{"formula": "PtSc6O12", "sg": "R-3", "case": "at T = 300 K", "xc": "r²SCAN", "lattice thermal conductivity [W/(m K)]": 4.4, "isotopically pure lattice thermal conductivity [W/(m K)]": 4.4, "lattice thermal conductivity in 100 nm grains [W/(m K)]": 3.3, "lattice thermal diffusivity [mm²/s]": 1.6, "isochoric heat capacity [MJ/(m³ K)]": 2.80, "heat capacity weighted anharmonic linewidth percent of frequency": 3.0}
{"formula": "Y2Se3", "sg": "Fddd", "xc": "r2SCAN+rVV10", "nearest neighbours (Y–Se) [Å]": 2.84}
{"formula": "CuPt-ordered Ga0.5Al0.5As", "case": "under 0.5 GPa", "xc": "r²SCAN", "lattice constant a [Å]": 4.003, "lattice constant c [Å]": 19.61, "density [g/cm³]": 4.514, "mean distance to the nearest neighbour [Å]": 2.450, "shortest distance from Ga to its first shell of neighbours [Å]": 2.452, "longest distance from Ga to its first shell of neighbours [Å]": 2.454}
{"formula": "Y2TiIr3", "sg": "P63/mmc", "xc": "r²SCAN", "states at the Fermi level [per eV per atom]": 0.42}